Computed values

Calculations on ZrTa2NbSi2 (No. 8) with DFT (PBEsol) yield an isotropic aggregate VS of 3.471 km s⁻¹ and a θD^el of 450.2 K.
Calculations on Cu3ScAl2O6 (No. 12) with PET-OMAD-S (machine-learned potential) yield an isotropic aggregate VS of 3.834 km s⁻¹ and a θD^el of 578.3 K.
Calculations on W8AlB3 (No. 89) with HSE06 hybrid DFT yield an isotropic aggregate VS of 3.066 km s⁻¹ and a θD^el of 434.6 K.
Calculations on KHI2 (No. 15) with rVV10 yield an isotropic aggregate VS of 0.974 km s⁻¹ and a θD^el of 97.92 K.
With PET-MAD-S 1.6 (machine-learned potential), we obtain for NaAgZnCdIn2S6 (No. 6) an isotropic aggregate VS of 1.834 km s⁻¹ and a θD^el of 212.2 K.
With DFT (PBEsol), we obtain for KRb3Ag2Sb2 (No. 6) an isotropic aggregate VS of 1.369 km s⁻¹ and a θD^el of 138.2 K.
With MACE-MPA-0 (machine-learned potential), we obtain for CaMgTl2Br3Cl3 (P1) an isotropic aggregate VS of 1.514 km s⁻¹ and a θD^el of 161.4 K.